With PBEsol, we obtain for triclinic AlCa2Sn3 (P1, triclinic) a unit cell volume (6 atoms) of 156.0 Å³ and a volume per atom of 26.00 Å³. Calculations on monoclinic Al4BN4P (Cm, monoclinic) with PET-OMat-S (machine-learned potential) yield a unit cell volume (Z = 2) of 218.1 Å³ and a volume per atom of 10.90 Å³. Calculations on cubic CdLi2Pb (F-43m, cubic) with r²SCAN yield a unit cell volume (Z = 4) of 330.9 Å³. Calculations on cubic LiOsPbTa (F-43m, cubic) with PET-OMat-S+D3(BJ) (machine-learned potential) yield a unit cell volume (16 atoms) of 260.0 Å³. With PBE+D3(BJ), we obtain for trigonal MoS3SeW (P3m1, trigonal) a unit cell volume of 107.6 Å³ and a number of atoms in the cell of 6. Calculations on epsilon-In2S3 with r²SCAN yield a unit cell volume (hexagonal axes) of 669.0 Å³ and a number of atoms in the cell of 30. With PBE, we obtain for Ta2Se8I (I422) a unit cell volume of 1244 Å³ and a number of formula units Z of 4. Calculations on YTi15O24 (P1) with r2SCAN+U yield a unit cell volume of 451.6 Å³ and a number of formula units Z of 1. Calculations on orthorhombic GdO3Sc with r²SCAN yield a unit cell volume of 250.0 Å³ and a number of atoms in the cell of 20. Calculations on ZrAlC (P4/nmm) with PET-MAD-S 1.6 (machine-learned potential) yield a unit cell volume of 84.11 Å³, a number of formula units Z of 2 and a volume per atom of 14.02 Å³. With r2SCAN+rVV10, we obtain for monoclinic Bi2SiTa3 (C2/m, monoclinic) a unit cell volume (Z = 24) of 3348 Å³. With r²SCAN, we obtain for AlSi23C23N (P3m1) a unit cell volume of 495.8 Å³, a number of atoms in the cell of 48 and a volume per atom of 10.33 Å³. Calculations on LaYAl2O6 (R32) with LDA yield a unit cell volume (hexagonal axes) of 305.6 Å³ and a number of atoms in the cell of 30. Calculations on monoclinic BrH2O2Sm (P21/m, monoclinic) with HSE06+D3 yield a unit cell volume (Z = 2) of 151.3 Å³ and a volume per atom of 12.61 Å³. Calculations on monoclinic Ag2RuSc8 (C2/m, monoclinic) with r²SCAN yield a unit cell volume (Z = 2) of 472.3 Å³ and a volume per atom of 21.47 Å³. With r²SCAN, we obtain for trigonal Ni2P2Zr (P-3m1, trigonal) a unit cell volume of 71.52 Å³ and a number of atoms in the cell of 5. With PBEsol, we obtain for tetragonal InRuSc2 (P4/mmm, tetragonal) a unit cell volume (4 atoms) of 75.39 Å³. Calculations on monoclinic Nb2NiS4Se2 (C2/m, monoclinic) with r2SCAN+rVV10 yield a unit cell volume (18 atoms) of 364.3 Å³. Calculations on 2-MnP4 (P-1) with SevenNet-l3i5 (machine-learned potential) yield a unit cell volume (Z = 2) of 144.9 Å³. With SCAN+rVV10, we obtain for CsIO3 (R3m) a unit cell volume (hexagonal axes) of 293.2 Å³ and a number of formula units Z of 3. With r²SCAN, we obtain for hexagonal Al9Co2La (P6/mmm, hexagonal) a unit cell volume (Z = 1) of 204.6 Å³. With PBEsol, we obtain for tetragonal AgCo3Ru3 (I4mm, tetragonal) a unit cell volume (14 atoms) of 176.2 Å³. Calculations on tetragonal Au2Hf2In (P42/mnm, tetragonal) with MACE-MPA-0 (machine-learned potential) yield a unit cell volume (20 atoms) of 406.3 Å³ and a volume per atom of 20.32 Å³. With PET-OMAD-S (machine-learned potential), we obtain for tetragonal PbSi (I-4m2, tetragonal) a unit cell volume (4 atoms) of 94.26 Å³ and a volume per atom of 23.57 Å³.